Q: What does HSE give for Mg$_3$MnSe$_2$Te$_2$ (R3m, No. 160) (remark: not the ground state)?
A: The unit cell volume (hexagonal axes) is 713.4 Å³ and the number of formula units Z is 3.

Task: estimate the r²SCAN result for lutetium silver sulfide (LuAgS$_2$) (R$\bar{3}$m, No. 166).
Answer: unit cell volume (hexagonal axes, 12 atoms) 249.2 Å³

Q: What does r²SCAN-L give for SrPd2P2 (P4/mmm)?
A: The cell volume V is 90.48 Å³ and the number of atoms in the cell is 5.

Q: What does r²SCAN give for intermetallic MoCo (P4/mmm, No. 123)?
A: The cell volume V is 25.33 Å³ and the number of atoms in the cell is 2.

Task: estimate the r²SCAN result for β-quartz germanium dioxide (P6$_2$22, No. 180).
Answer: unit-cell volume 147.8 Å³ and number of atoms in the cell 9

Task: estimate the GGA-PBEsol result for hafnium platinum copper silicide (HfPtCuSi$_2$) (I$\bar{4}$m2, No. 119).
Answer: cell volume (10 atoms) 147.6 Å³

Task: estimate the PBE+U result for VBaCsO3 (Cmce).
Answer: volume of the conventional unit cell 974.4 Å³ and number of atoms in the cell 48

Task: estimate the GGA-PBEsol result for Cd$_2$In$_2$SiSn$_3$Sr$_8$ (Fmm2, No. 42).
Answer: volume of the unit cell 2134 Å³ and number of formula units Z 4

Q: What does DFT-LDA give for AlAsGa$_2$P$_2$ (P$\bar{3}$m1, No. 164)?
A: The cell volume V is 100.9 Å³ and the number of formula units Z is 1.

Task: estimate the GGA-PBE result for α-quartz SiO2 (P3221).
Answer: cell volume V 120.5 Å³ and number of atoms in the cell 9

Task: estimate the HSE result for aluminum tantalum oxide (AlTaO$_3$) (C2/m, No. 12).
Answer: cell volume (Z = 8) 696.4 Å³

Q: What does r²SCAN give for niobium molybdenum oxide (Nb$_2$MoO$_8$) (Cmm2, No. 35)?
A: The unit cell volume is 308.0 Å³, the number of formula units Z is 2 and the volume per atom is 14.00 Å³.